Calculations on the (Mg_Hf–La_Hf) defect complex in ordered Hf0.5Zr0.5O2 (space group Pc) (alloy with ordered site occupancy) with HSE06 (remark: shallow levels aren't counted) yield a lowest stable net charge of -3 e.
Calculations on beta-InSe (space group P63/mmc) (+2% uniaxial strain along [0001]) with PET-MAD-S 1.6+D3(BJ) (machine-learned potential) yield a lowest ω_opt(Γ) (< 0 if imaginary) of 15.50 cm-1.
With PBEsol+U, we obtain for LuGdO4 (space group Cm) a magnetic moment per atom of 1.16 Bohr magnetons per atom.
Calculations on Y2Cu4AuGa3 (space group P-4m2) with r2SCAN (remark: metallic, and in good metals electrons carry most of the heat) yield a Pugh ratio (K/G) of 3.91, a longitudinal wave velocity of 4.22 km s⁻¹, a transverse speed of sound of 1.84 km s⁻¹, a mean sound velocity vm of 2.08 km s⁻¹, a characteristic Debye temperature Θ of 240 K and a minimum lattice thermal conductivity of 0.66 W/m·K.
With HSE06, we obtain for F_Se in Ag2CdSiTeSe3 (space group Cm) (2a position with (x, y, z) = (0.85, 0, 0.7)) a (+1/0) charge transition level above the VBM of 1.19 eV and a donor ionization energy (+1/0) of 0.02 eV.
With r2SCAN, we obtain for Sr6Rh2Pd (space group P-31m) a Sr 4d PDOS at EF (states/eV/Sr atom) of 0.41, a Rh 4d PDOS at EF (states/eV/Rh atom) of 0.15 and a Pd 4d PDOS at EF (states/eV/Pd atom) of 0.034.
With r2SCAN, we obtain for CaRh2Al3 (space group Cmcm) a mean Ca Bader volume of 14.9 Å^3, a mean Rh Bader volume of 30.5 Å^3 and a mean Al Bader volume of 10.8 Å^3.
With r2SCAN, we obtain for Sr2IrO5 (space group Pnma) a G-modulus of 56.0 GPa, a modulus of elasticity in tension of 142 GPa, a Poisson's ratio of 0.26, a volumetric mass density of 6.87 g/cm3, a bulk modulus of elasticity of 98.4 GPa and an elastic anisotropy index Aᵁ of 0.08.
Calculations on C11H11N3O6S (space group Cc) with r2SCAN+rVV10 yield an electron density-of-states effective mass of 12 mₑ, a CB effective density of states at 300 K of 1e+21 cm^-3, an energy offset of the second conduction band from the first of 0.00 eV, a density of states effective mass of holes of 20 mₑ, an effective valence band density of states (300 K) of 2.3e+21 cm^-3 and a valence-band separation Ev1 − Ev2 of 0.00 eV.
With MACE-MPA-0 (machine-learned potential), we obtain for Nb4CoIr3 (space group Pm) a K0 of 227 GPa.
With r2SCAN, we obtain for the (101) facet of Zr4CN (space group I41md) (N-terminated, with Zr and Zr2N beneath and, on the other side, Zr-terminated, with Zr2C, Zr and C beneath) an average surface energy of the two slab faces of 2.05 J m⁻² and a tensile surface stress averaged over both faces and all in-plane directions of 1.0 N/m.
Calculations on La2MgSn (space group Fm-3m) with r2SCAN yield a Sn 5p orbital occupancy per atom of 2.9 and a DOS-weighted average of E − EF over occupied Sn 5p states of -2.11 eV.
Calculations on TiVMo3 (space group Cmcm) with r2SCAN yield a lightness in the CIE L*a*b* color space of 83, a CIELAB a* (+ red, − green) of 0.00, a b* value of 2 and a chroma C* of 2.
With r2SCAN, we obtain for Nb5CrRu10B4 (space group P4/m) a calculated bandgap energy of 0.00 eV.
Calculations on rhombohedral BiFeO3 (under +1.8% shear between [0001] and [11-20]) with r2SCAN+rVV10 yield a maximum local spin moment of 3.872 Bohr magnetons, a total energy per atom referenced to zero strain of 0.503 meV atom⁻¹ and a τ of 0.724 GPa. When unstrained BiFeO3 (R3c) is measured, the ordered moment is 3.8 μB (for Fe, approximate).
Calculations on Sc3PtGa2 (space group P4/mmm) with r2SCAN yield a g(EF) of 0.35 per eV per atom.